Computed values

- Cu4P3Se4 (P-1, triclinic): DFT (r2SCAN) CBM effective mass 0.45 m0
- Zr2AgC (R-3m, rhombohedral): DFT (r2SCAN) average net Bader charge per Zr atom 1.61 e, average net Bader charge per Ag atom -1.01 e, average net Bader charge per C atom -2.20 e
- Ca2Rh3IrGe4 (P-4m2): DFT (r2SCAN) reflectance at a wavelength of 450 nm 40 %, reflectance at a wavelength of 550 nm 46 %, reflectance at a wavelength of 633 nm 48 %, reflectance at a wavelength of 650 nm 49 %
- Gd4BC2Br3 (P21/m): DFT (r2SCAN) Im ε_inter at ħω = 0.5 eV 11, Im ε_inter at ħω = 0.75 eV 5.0, Im ε_inter at ħω = 1 eV 5.2, Im ε_inter at ħω = 1.25 eV 4.0, Im ε_inter at ħω = 1.5 eV 3.3, Im ε_inter at ħω = 2 eV 4.5
- C4H8N2O6U (C2/c): r2SCAN+rVV10 m* of holes at 5° from the c-axis 4.7 m0, hole effective mass at 5° from the a* axis 21 m0
- CrTiO4 (P2_1/c, monoclinic): r2SCAN+U free-carrier plasma frequency 0.59 eV, RMS Fermi velocity 1.53 ×10⁵ m/s, λ × ρ0 242 ×10⁻¹⁶ Ω m², lowest free-carrier plasma energy 0.34 eV, maximum plasma energy ħω_p 0.79 eV, resistivity × MFP along the best axis 149 ×10⁻¹⁶ Ω m²
- Ta2RuPt6 (C2/m, monoclinic): DFT (r2SCAN) wavelength of the reflectance dip 540 nm, dip reflectance 55 %
- ScMg2Sn (P4/mmm): DFT (r2SCAN) CIELAB lightness 77, a* coordinate in CIELAB color space -1, b* value -2, chroma (C*ab) 2